{"compound": "Cd5ZnSe6", "space_group": "R3", "method": "GGA-PBE", "conventional cell volume (hexagonal axes) [Å³]": 1030, "number of atoms in the cell": 36}
{"compound": "As₄SiSnZn₂", "space_group": "I4̄2m", "method": "GGA-PBEsol", "conventional cell volume [Å³]": 368.1, "number of formula units Z": 2}
{"compound": "OPb", "space_group": "Pmn2₁", "method": "LDA", "conventional cell volume (4 atoms) [Å³]": 70.27}
{"compound": "BaEr₂O₅Zn", "space_group": "Pnma", "method": "r²SCAN0", "conventional cell volume [Å³]": 478.4, "number of atoms in the cell": 36, "volume per atom [Å³]": 13.29}
{"compound": "AgAlAs₂Cs₂", "space_group": "Ibam", "method": "r²SCAN+rVV10", "conventional cell volume [Å³]": 685.2, "number of atoms in the cell": 24}
{"compound": "Cl₃La₂P", "space_group": "Pn3̄m", "method": "r²SCAN+rVV10", "conventional cell volume [Å³]": 324.2, "number of formula units Z": 2}
{"compound": "Pb2CdTe3", "space_group": "Immm", "method": "GGA-PBEsol", "conventional cell volume (12 atoms) [Å³]": 374.9}
{"compound": "AsF₆Li", "space_group": "C2/m", "method": "GGA-PBEsol", "conventional cell volume [Å³]": 203.8, "number of atoms in the cell": 16, "volume per atom [Å³]": 12.74}